- cesium potassium silver sulfide CsK<sub>2</sub>AgS<sub>2</sub> (#58): r2SCAN+rVV10 zz component of the Cs electric-field-gradient tensor in its principal axis system 5.35 ×10²¹ V/m², EFG asymmetry parameter η at the Cs site 0.08, magnitude of C<sub>Q</sub>(Cs) 0.444 MHz, highest-frequency Cs NQR line 0.095 MHz, zz component of the K electric-field-gradient tensor in its principal axis system -1.04 ×10²¹ V/m², EFG asymmetry parameter η at the K site 0.47
- Ba2CrAmO6 (Fm-3m): r2SCAN+U zz component of the Ba electric-field-gradient tensor in its principal axis system 0.00 ×10²¹ V/m², zz component of the Cr electric-field-gradient tensor in its principal axis system 0.00 ×10²¹ V/m², zz component of the Am electric-field-gradient tensor in its principal axis system 0.00 ×10²¹ V/m², zz component of the O electric-field-gradient tensor in its principal axis system 5.87 ×10²¹ V/m², EFG asymmetry parameter η at the O site 0.00, magnitude of C<sub>Q</sub>(O) 3.64 MHz
- intermetallic Fe<sub>2</sub>Rh<sub>3</sub>Pd<sub>3</sub> (#47): DFT (r2SCAN) zz component of the Fe electric-field-gradient tensor in its principal axis system 1.18 ×10²¹ V/m², EFG asymmetry parameter η at the Fe site 0.94
- antiperovskite Pr3AlC: DFT (r2SCAN) zz component of the Al electric-field-gradient tensor in its principal axis system 0.00 ×10²¹ V/m², zz component of the C electric-field-gradient tensor in its principal axis system 0.00 ×10²¹ V/m²
- CaMg2Cu9 (R-3m): DFT (r2SCAN) zz component of the Ca electric-field-gradient tensor in its principal axis system 1.65 ×10²¹ V/m², EFG asymmetry parameter η at the Ca site 0.00, magnitude of C<sub>Q</sub>(Ca) 1.63 MHz, highest-frequency Ca NQR line 0.349 MHz, zz component of the Mg electric-field-gradient tensor in its principal axis system 0.03 ×10²¹ V/m²
- EuAl2Se2S2 (Cccm): r2SCAN+rVV10 zz component of the Eu electric-field-gradient tensor in its principal axis system 6.57 ×10²¹ V/m², EFG asymmetry parameter η at the Eu site 0.28, magnitude of C<sub>Q</sub>(Eu) 143 MHz, highest-frequency Eu NQR line 42.4 MHz, zz component of the Al electric-field-gradient tensor in its principal axis system -1.18 ×10²¹ V/m², EFG asymmetry parameter η at the Al site 0.27
- intermetallic ZrBe<sub>2</sub> (#191): DFT (r2SCAN) zz component of the Zr electric-field-gradient tensor in its principal axis system -10.4 ×10²¹ V/m², EFG asymmetry parameter η at the Zr site 0.00, magnitude of C<sub>Q</sub>(Zr) 44.2 MHz, highest-frequency Zr NQR line 13.3 MHz, zz component of the Be electric-field-gradient tensor in its principal axis system 0.43 ×10²¹ V/m², EFG asymmetry parameter η at the Be site 0.00
- nickel aluminum antimonide Ni<sub>5</sub>AlSb (#123): DFT (r2SCAN) zz component of the Al electric-field-gradient tensor in its principal axis system -0.73 ×10²¹ V/m², EFG asymmetry parameter η at the Al site 0.00, magnitude of C<sub>Q</sub>(Al) 2.60 MHz, highest-frequency Al NQR line 0.779 MHz, zz component of the Sb electric-field-gradient tensor in its principal axis system -6.92 ×10²¹ V/m², EFG asymmetry parameter η at the Sb site 0.00
- intermetallic YScRuRh (#99): DFT (r2SCAN) zz component of the Y electric-field-gradient tensor in its principal axis system -2.28 ×10²¹ V/m², EFG asymmetry parameter η at the Y site 0.00, zz component of the Sc electric-field-gradient tensor in its principal axis system 0.77 ×10²¹ V/m², EFG asymmetry parameter η at the Sc site 0.00, magnitude of C<sub>Q</sub>(Sc) 4.09 MHz, highest-frequency Sc NQR line 0.877 MHz
- rubidium thallium gold selenide RbTlAu<sub>2</sub>Se<sub>2</sub> (#38): r2SCAN+rVV10 zz component of the Rb electric-field-gradient tensor in its principal axis system -4.69 ×10²¹ V/m², EFG asymmetry parameter η at the Rb site 0.72, magnitude of C<sub>Q</sub>(Rb) 15.1 MHz, highest-frequency Rb NQR line 8.20 MHz, zz component of the Tl electric-field-gradient tensor in its principal axis system 11.0 ×10²¹ V/m²
- lanthanum indium sulfide LaInS<sub>2</sub> (#194): r2SCAN+rVV10 zz component of the La electric-field-gradient tensor in its principal axis system 4.81 ×10²¹ V/m², EFG asymmetry parameter η at the La site 0.00, magnitude of C<sub>Q</sub>(La) 23.9 MHz, highest-frequency La NQR line 5.13 MHz, zz component of the In electric-field-gradient tensor in its principal axis system -2.40 ×10²¹ V/m², EFG asymmetry parameter η at the In site 0.00
- intermetallic MgPt<sub>5</sub>Au<sub>2</sub> (#139): DFT (r2SCAN) zz component of the Mg electric-field-gradient tensor in its principal axis system -0.31 ×10²¹ V/m², EFG asymmetry parameter η at the Mg site 0.00, magnitude of C<sub>Q</sub>(Mg) 1.51 MHz, highest-frequency Mg NQR line 0.453 MHz
- Chevrel-phase Mo<sub>6</sub>PbS<sub>8</sub>: DFT (r2SCAN) zz component of the Pb electric-field-gradient tensor in its principal axis system -27.0 ×10²¹ V/m², EFG asymmetry parameter η at the Pb site 0.00, zz component of the Mo electric-field-gradient tensor in its principal axis system -2.62 ×10²¹ V/m², EFG asymmetry parameter η at the Mo site 0.83, magnitude of C<sub>Q</sub>(Mo) 1.40 MHz, highest-frequency Mo NQR line 0.379 MHz
- Ca2TiPt3Si4 (P-4m2): DFT (r2SCAN) zz component of the Ca electric-field-gradient tensor in its principal axis system 1.00 ×10²¹ V/m², EFG asymmetry parameter η at the Ca site 0.51, magnitude of C<sub>Q</sub>(Ca) 0.989 MHz, highest-frequency Ca NQR line 0.206 MHz, zz component of the Ti electric-field-gradient tensor in its principal axis system 1.01 ×10²¹ V/m², EFG asymmetry parameter η at the Ti site 0.00
- ScYCTe (#164): DFT (r2SCAN) zz component of the Te electric-field-gradient tensor in its principal axis system 8.26 ×10²¹ V/m², EFG asymmetry parameter η at the Te site 0.00
- Ag<sub>2</sub>PO<sub>3</sub>F (#15): DFT (r2SCAN) zz component of the P electric-field-gradient tensor in its principal axis system 7.62 ×10²¹ V/m², EFG asymmetry parameter η at the P site 0.04, zz component of the F electric-field-gradient tensor in its principal axis system 17.1 ×10²¹ V/m², EFG asymmetry parameter η at the F site 0.06
- scandium indium oxide Sc<sub>2</sub>In<sub>4</sub>O<sub>9</sub> (#165): DFT (r2SCAN) zz component of the Sc electric-field-gradient tensor in its principal axis system 1.43 ×10²¹ V/m², EFG asymmetry parameter η at the Sc site 0.00, magnitude of C<sub>Q</sub>(Sc) 7.61 MHz, highest-frequency Sc NQR line 1.63 MHz
- C<sub>7</sub>H<sub>13</sub>BF<sub>3</sub>N (#11): r2SCAN+rVV10 zz component of the B electric-field-gradient tensor in its principal axis system -0.038 ×10²¹ V/m², EFG asymmetry parameter η at the B site 0.18, magnitude of C<sub>Q</sub>(B) 0.037 MHz, highest-frequency B NQR line 0.019 MHz, zz component of the N electric-field-gradient tensor in its principal axis system -4.45 ×10²¹ V/m², EFG asymmetry parameter η at the N site 0.03
- ScNb4C4 (I4/m): DFT (r2SCAN) zz component of the Sc electric-field-gradient tensor in its principal axis system 7.00 ×10²¹ V/m², EFG asymmetry parameter η at the Sc site 0.00, magnitude of C<sub>Q</sub>(Sc) 37.3 MHz, highest-frequency Sc NQR line 7.98 MHz, zz component of the Nb electric-field-gradient tensor in its principal axis system 5.87 ×10²¹ V/m², EFG asymmetry parameter η at the Nb site 0.07
- strontium rhodium phosphide SrRh<sub>4</sub>P<sub>2</sub> (#136): DFT (r2SCAN) zz component of the P electric-field-gradient tensor in its principal axis system -1.34 ×10²¹ V/m², EFG asymmetry parameter η at the P site 0.17
- W<sub>2</sub>CrLi<sub>4</sub>SbO<sub>12</sub> (#1): r2SCAN+U zz component of the Cr electric-field-gradient tensor in its principal axis system 1.64 ×10²¹ V/m², EFG asymmetry parameter η at the Cr site 0.24, magnitude of C<sub>Q</sub>(Cr) 5.93 MHz, highest-frequency Cr NQR line 2.99 MHz, zz component of the Sb electric-field-gradient tensor in its principal axis system -3.12 ×10²¹ V/m², EFG asymmetry parameter η at the Sb site 0.37
- intermetallic YbZnSn (#186): DFT (r2SCAN) zz component of the Zn electric-field-gradient tensor in its principal axis system 2.66 ×10²¹ V/m², EFG asymmetry parameter η at the Zn site 0.00, magnitude of C<sub>Q</sub>(Zn) 7.85 MHz, highest-frequency Zn NQR line 2.35 MHz, zz component of the Sn electric-field-gradient tensor in its principal axis system 2.75 ×10²¹ V/m², EFG asymmetry parameter η at the Sn site 0.00
- GeSb4Te4 (P-3m1): r2SCAN+rVV10 zz component of the Ge electric-field-gradient tensor in its principal axis system 0.68 ×10²¹ V/m², EFG asymmetry parameter η at the Ge site 0.00, magnitude of C<sub>Q</sub>(Ge) 3.21 MHz, highest-frequency Ge NQR line 0.535 MHz
- orthorhombic GeTe: r2SCAN+rVV10 zz component of the Ge electric-field-gradient tensor in its principal axis system 1.04 ×10²¹ V/m², EFG asymmetry parameter η at the Ge site 0.83, magnitude of C<sub>Q</sub>(Ge) 4.95 MHz, highest-frequency Ge NQR line 0.777 MHz, zz component of the Te electric-field-gradient tensor in its principal axis system -4.35 ×10²¹ V/m², EFG asymmetry parameter η at the Te site 0.02